{"compound": "LuMgPd2", "space_group": "P4/mmm", "system": "wavelength: 633, thickness: 10", "method": "PBEsol", "C*ab": 8, "solar absorptance αs (flat surface) [%]": 34, "visible light transmittance of a film 10 nm thick [%]": 40, "hyperbolic bandwidth [eV]": 0.00, "ΔR between polarizations at 633 nm [points]": 26, "mean absorption cross section per unit volume of a small sphere in water at wavelengths from 400 to 700 nm [μm² per μm³]": 29.5}